First-principles data

Within r²SCAN, Sr2InN2 in Cmce is found to have a volume of the conventional unit cell of 815.6 Å³ and a number of formula units Z of 8.
Within r²SCAN, CdCO3 in P-62c is found to have a unit cell volume of 118.3 Å³, a number of formula units Z of 2 and a volume per atom of 11.83 Å³.
PdCl2 in Pnnm, orthorhombic was studied in PBE, where its unit cell volume equals 193.7 Å³ and its number of formula units Z equals 2.
Within vdW-DF3-opt1, SnNi2Zr in P63/mmc, hexagonal is found to have a unit cell volume (8 atoms) of 124.4 Å³.
Tl2Te in C2/c was studied in MACE-MPA-0 (a learned potential that was trained on PBE), at its own relaxed structure and not DFT's, where its unit cell volume equals 4818 Å³, its number of formula units Z equals 44 and its volume per atom equals 36.50 Å³.
In2AgCuPd2Zr2 in P-4m2, tetragonal was studied in r²SCAN, where its unit cell volume (8 atoms) equals 142.4 Å³.
Within PET-OMat-S+D3(BJ) (machine-learned potential), AlGa3Te2Se2 in Cm is found to have a unit-cell volume of 867.6 Å³ and a number of atoms in the cell of 32.
ZnBe3STeSe2 in Cm, monoclinic was studied in PBE, where its cell volume equals 309.7 Å³ and its number of atoms in the cell equals 16.
Within PBEsol, Mn3CrMo2 in R-3m, rhombohedral is found to have a unit-cell volume (hexagonal axes, Z = 3) of 218.7 Å³.
Within r²SCAN, LiRuSc2 in Fm-3m, cubic is found to have a volume of the unit cell of 277.1 Å³ and a number of atoms in the cell of 16.
MnCs2O2 in Ibam, orthorhombic was studied in PBE+U, where its volume of the conventional unit cell equals 498.6 Å³ and its number of formula units Z equals 4.
Within r2SCAN+rVV10, YbFr2Cl4 in I4/mmm, tetragonal is found to have a cell volume (Z = 2) of 499.9 Å³ and a volume per atom of 35.71 Å³.
Within PBE+D3(BJ), VMoS4 in P-6m2, hexagonal is found to have a cell volume V (Z = 1) of 101.2 Å³ and a volume per atom of 16.87 Å³.
GaInSe2 in P-6m2, hexagonal was studied in PBE+D4, where its unit cell volume equals 214.4 Å³ and its number of formula units Z equals 2.
TbRbGeBr6 in P312, trigonal was studied in r2SCAN+rVV10, where its unit cell volume equals 327.7 Å³, its number of atoms in the cell equals 9 and its volume per atom equals 36.41 Å³.
Within r2SCAN+rVV10, Li2AgAu in Fm-3m, cubic is found to have a volume of the unit cell (Z = 4) of 235.1 Å³.
Within LDA, CuZn2ScSe4 in I-42m is found to have a unit cell volume of 359.2 Å³ and a number of atoms in the cell of 16.
BiAlO3 in R-3c was studied in PBE, where its unit cell volume (hexagonal axes, Z = 6) equals 332.8 Å³.
Within PBE+D3(BJ), SnTiS2Se2 in P3m1, trigonal is found to have a volume of the unit cell (Z = 1) of 131.6 Å³.
Within PBEsol, NiGaGe in R-3m is found to have a cell volume V (hexagonal axes) of 266.4 Å³, a number of atoms in the cell of 18 and a volume per atom of 14.80 Å³.
ScYSi2O7 in C2, monoclinic was studied in PBEsol, where its cell volume V equals 265.3 Å³, its number of formula units Z equals 2 and its volume per atom equals 12.06 Å³.
Within r²SCAN, Ni2SiAs in P21/m, monoclinic is found to have a unit cell volume (Z = 2) of 105.2 Å³.
BaSbSe2F in P-1 was studied in r2SCAN+rVV10, where its conventional cell volume (20 atoms) equals 541.2 Å³.
TmCsS2 in P63/mmc, hexagonal was studied in r2SCAN+rVV10, where its unit-cell volume (8 atoms) equals 220.7 Å³ and its volume per atom equals 27.59 Å³.
Within PBE, Mg2B in P42/mnm is found to have a volume of the conventional unit cell of 105.7 Å³ and a number of atoms in the cell of 6.
Within r2SCAN+rVV10, Sr2SeBr2F in Ibam, orthorhombic is found to have a unit cell volume of 637.2 Å³ and a number of atoms in the cell of 24.
Within PBEsol, ordered Cd0.25Zn0.75O in R-3m, rhombohedral is found to have a unit-cell volume (hexagonal axes, 24 atoms) of 252.7 Å³ and a volume per atom of 10.53 Å³.
Within LDA, NiSO4 in Cmcm is found to have a cell volume V of 239.8 Å³ and a number of atoms in the cell of 24.
Within r2SCAN+D3(BJ), Pt3Ba2 in Cmce, orthorhombic is found to have a unit cell volume (20 atoms) of 494.9 Å³.
Zn3Zr2Nb in P4/mmm, tetragonal was studied in r²SCAN, where its unit cell volume equals 105.2 Å³, its number of formula units Z equals 1 and its volume per atom equals 17.54 Å³.
AlAu2Zr in Fm-3m, cubic was studied in SevenNet-l3i5 (machine-learned potential), where its unit cell volume equals 296.1 Å³, its number of atoms in the cell equals 16 and its volume per atom equals 18.50 Å³.
Within PBEsol, Lu2SbTe in R3m, rhombohedral is found to have a volume of the conventional unit cell (hexagonal axes, Z = 3) of 324.7 Å³.